Simulation summary

Rb₃As₅O₉ (P31m) by r²SCAN+SOC → spin splitting ΔEVB 0.00 meV, energy separation of the spin-split conduction bands 0.00 meV, conduction band spin splitting parameter αc 0.09 eV Å
KH₂F₈As (C2/m) by r²SCAN+SOC → spin splitting ΔEVB 0.00 meV, valence-band spin-splitting coefficient α 0.00 eV Å, energy separation of the spin-split conduction bands 0.00 meV, conduction band spin splitting parameter αc 0.00 eV Å
C₈H₅NO₃ (P2₁/c) by r²SCAN+SOC → spin splitting ΔEVB 0.00 meV, valence-band spin-splitting coefficient α 0.00 eV Å, energy separation of the spin-split conduction bands 0.00 meV, conduction band spin splitting parameter αc 0.00 eV Å
FrSb₂S₄ (P1̄) by r²SCAN+SOC → spin splitting ΔEVB 0.00 meV, valence-band spin-splitting coefficient α 0.00 eV Å, energy separation of the spin-split conduction bands 0.00 meV, conduction band spin splitting parameter αc 0.00 eV Å
SnZnP₂O₇ (P1̄) by r²SCAN+SOC → spin splitting ΔEVB 0.00 meV, valence-band spin-splitting coefficient α 0.00 eV Å, energy separation of the spin-split conduction bands 0.00 meV, conduction band spin splitting parameter αc 0.00 eV Å
Tl₂HBr₃ (C2/c) by r²SCAN+SOC → spin splitting ΔEVB 0.00 meV, valence-band spin-splitting coefficient α 0.00 eV Å, energy separation of the spin-split conduction bands 0.00 meV, conduction band spin splitting parameter αc 0.00 eV Å
La₃CF₅ (C2/c) by r²SCAN+SOC → spin splitting ΔEVB 0.00 meV, valence-band spin-splitting coefficient α 0.00 eV Å, energy separation of the spin-split conduction bands 0.00 meV, conduction band spin splitting parameter αc 0.00 eV Å
Sn₃O₂F₂ (Pnma) by r²SCAN+SOC → spin splitting ΔEVB 0.00 meV, valence-band spin-splitting coefficient α 0.00 eV Å, energy separation of the spin-split conduction bands 0.00 meV, conduction band spin splitting parameter αc 0.00 eV Å
C₄H₄ILiO₅ (P2₁/c) by r²SCAN+SOC → spin splitting ΔEVB 0.00 meV, valence-band spin-splitting coefficient α 0.00 eV Å, energy separation of the spin-split conduction bands 0.00 meV, conduction band spin splitting parameter αc 0.00 eV Å
silver hexathiohypodiphosphate (P2₁2₁2₁) by r²SCAN+SOC → spin splitting ΔEVB 23 meV, valence-band spin-splitting coefficient α 0.18 eV Å, energy separation of the spin-split conduction bands 2 meV
wurtzite MgO (P63mc) by r²SCAN+SOC → spin splitting ΔEVB 0.00 meV, energy separation of the spin-split conduction bands 0.00 meV